{"formula": "RbPb26Se26F", "sg": "Fm-3m", "xc": "HSEsol", "magnetic moment per formula unit [μB]": 0.00}
{"formula": "GdWO4Cl", "sg": "C2/m, monoclinic", "xc": "r2SCAN meta-GGA", "net moment per formula unit [μB]": 0.00}
{"formula": "TmPt2", "sg": "Fd-3m", "xc": "PBE0", "remark": "4f moments left out", "magnetic moment [μB per formula unit]": 0.19}
{"formula": "Ir6MoSi6", "sg": "P6/mmm, hexagonal", "xc": "DFT (PBEsol)", "remark": "another spin order may be lower", "magnetic moment [μB/formula unit]": 1.01}
{"formula": "MgCrP2O7", "sg": "P-1, triclinic", "xc": "r2SCAN+U", "remark": "the magnetic order is undecided", "total spin moment per formula unit [μB]": 4.00}
{"formula": "Hf2CdC", "sg": "P63/mmc, hexagonal", "xc": "r2SCAN meta-GGA", "total spin moment [μB per formula unit]": 0.00}
{"formula": "Hf3Ta2InGaSi", "sg": "P21/m, monoclinic", "xc": "r2SCAN meta-GGA", "magnetic moment per formula unit [μB]": 0.00}
{"formula": "Zr3Nb2GaSi3", "sg": "P63/mcm, hexagonal", "xc": "r2SCAN meta-GGA", "total spin moment per formula unit [μB]": 0.00}
{"formula": "LaCrUO6", "sg": "P-31c", "xc": "r2SCAN+U", "magnetic moment [μB/formula unit]": 0.00}
{"formula": "CrCo31Si15B", "sg": "Pm, monoclinic", "xc": "r2SCAN meta-GGA", "remark": "the magnetic order is undecided", "magnetic moment per formula unit [μB]": 27.16}
{"formula": "MgPd2Sn", "sg": "Fm-3m, cubic", "xc": "DFT (PBEsol)", "magnetic moment [μB/formula unit]": 0.00}
{"formula": "NiPt15Si8", "sg": "I-4m2, tetragonal", "xc": "r2SCAN meta-GGA", "magnetic moment per formula unit [μB]": 0.00}